Calculated properties

crystal, space group, theory, E_hull [meV per atom], mass per unit volume [g/cm³]
KCuFe(PO₄)₂, P2₁/c, r2SCAN+U, 0.0, 3.57